Q: What does PET-MAD-S 1.6 (machine-learned potential) give for InGaAsSb [P3m1]?
A: The unit cell volume is 344.3 Å³ and the number of formula units Z is 3.

Task: estimate the DFT (r2SCAN) result for NbAl4 [P4/nmm].
Answer: unit cell volume (20 atoms) 317.2 Å³

Q: What does DFT (r2SCAN) give for La$_2$S$_3$ [Pnma]?
A: The unit cell volume (20 atoms) is 505.4 Å³ and the volume per atom is 25.27 Å³.

Q: What does MACE-MPA-0 (machine-learned potential) give for Ba2SiSe3S [P21]?
A: The unit cell volume (Z = 2) is 431.9 Å³.

Task: estimate the PET-MAD-S 1.6+D3(BJ) (machine-learned potential) result for Ca2RuH6 [Fm-3m].
Answer: unit cell volume (36 atoms) 361.7 Å³ and volume per atom 10.05 Å³

Task: estimate the HSE06+D3 result for BiSiSe$_3$ [P$\bar{3}$1m].
Answer: unit cell volume 257.8 Å³, number of atoms in the cell 10 and volume per atom 25.78 Å³

Q: What does bond-order (force field) give for ZnCd$_3$Te$_4$ [Amm2]?
A: The unit cell volume (16 atoms) is 516.4 Å³ and the volume per atom is 32.27 Å³.

Q: What does PET-OMat-S (machine-learned potential) give for TlCs$_2$Br$_3$ [Immm]?
A: The unit cell volume (12 atoms) is 556.1 Å³.

Task: estimate the rev-vdW-DF2 result for Ga3Se4 [R-3m].
Answer: unit cell volume (hexagonal axes) 455.9 Å³ and number of formula units Z 3

Q: What does DFT (PBEsol) give for AlGaAs$_2$ [Cm]?
A: The unit cell volume is 547.8 Å³ and the number of formula units Z is 6.

Task: estimate the DFT (PBE) result for Na$_2$ClF [P4/mmm].
Answer: unit cell volume 74.92 Å³, number of atoms in the cell 4 and volume per atom 18.73 Å³

Task: estimate the MACE-MPA-0 (machine-learned potential) result for HfTi$_2$SrO$_6$ [P4/mmm].
Answer: unit cell volume (10 atoms) 117.9 Å³ and volume per atom 11.79 Å³